Ga4Al2O9 in C2/m
functional: r²SCAN
conventional cell volume (60 atoms): 603.6 Å³

LaMg5Pd2 in Immm
functional: r²SCAN
conventional cell volume (Z = 2): 353.3 Å³

SnHgSeTe in Pmc21
functional: SCAN+rVV10
conventional cell volume: 222.6 Å³
number of atoms in the cell: 8

rock salt titanium(IV) carbide in Fm-3m
functional: r²SCAN
conventional cell volume: 81.25 Å³
number of atoms in the cell: 8

Ta35AgTe5Se5 in P4
functional: r²SCAN+rVV10
conventional cell volume (46 atoms): 919.1 Å³

CaYB4 in P6/mmm
functional: GGA-PBEsol
conventional cell volume (6 atoms): 71.55 Å³

TeSe in F-43m
functional: SevenNet-0 (machine-learned potential)
conventional cell volume: 302.9 Å³
number of formula units Z: 4
volume per atom: 37.87 Å³

HfMnNiZn2Ge4 in P3m1
functional: r²SCAN
conventional cell volume: 1304 Å³
number of formula units Z: 8

Sc2InGaAl2N6 in C2
functional: GGA-PBE
conventional cell volume (Z = 2): 253.3 Å³

SrCaPt6In4 in P6/mmm
functional: r²SCAN
conventional cell volume: 247.6 Å³
number of formula units Z: 1
volume per atom: 20.64 Å³

GaB7N8 in Imm2
functional: r²SCAN+D3(BJ)
conventional cell volume: 311.4 Å³
number of atoms in the cell: 32
volume per atom: 9.732 Å³

PbCdH4 in P4/mmm
functional: GGA-PBE
conventional cell volume (6 atoms): 75.76 Å³
volume per atom: 12.63 Å³

CuMg4Ni3O8 in C2/m
functional: r²SCAN+U
conventional cell volume (32 atoms): 296.6 Å³
volume per atom: 9.270 Å³

cubic spinel zinc orthogermanate
functional: r²SCAN
conventional cell volume: 577.9 Å³
number of formula units Z: 8

LiPd2 in Fd-3m
functional: MS0
conventional cell volume: 385.1 Å³
number of formula units Z: 8
volume per atom: 16.05 Å³

HfIr2Sn2Sb in R3m
functional: r²SCAN
conventional cell volume (hexagonal axes): 383.6 Å³
number of formula units Z: 3
volume per atom: 21.31 Å³

MgNiB8O14 in Amm2
functional: r²SCAN+U
conventional cell volume (Z = 2): 360.0 Å³

YAu3P in P4mm
functional: r²SCAN
conventional cell volume: 97.80 Å³
number of formula units Z: 1
volume per atom: 19.56 Å³

TaSi5C4Ge2 in P3m1
functional: HSEsol
conventional cell volume: 160.0 Å³
number of formula units Z: 1

AsF3 in Ama2
functional: rev-vdW-DF2
conventional cell volume: 258.0 Å³
number of atoms in the cell: 16

Ta2MoN3 in P-62c
functional: PET-OMat-S (machine-learned potential)
conventional cell volume: 136.0 Å³
number of formula units Z: 2

K2AgAuS2 in P-6m2
functional: r²SCAN
conventional cell volume: 148.8 Å³
number of atoms in the cell: 6
volume per atom: 24.80 Å³

Ru2AlSi in Fm-3m
functional: r²SCAN
conventional cell volume: 202.1 Å³
number of atoms in the cell: 16
volume per atom: 12.63 Å³

Ga3P2N in Cmc21
functional: MACE-MPA-0 (machine-learned potential)
conventional cell volume (Z = 4): 415.3 Å³